First-principles data

hybrid DFT (HSE06) predicts that monoclinic BiCs₂LaSe₄ (P2/m) has a calculated Eg (direct) of 2.58 eV, a calculated energy gap including spin-orbit interaction of 1.82 eV and a calculated SOC-corrected minimum direct gap of 2.04 eV.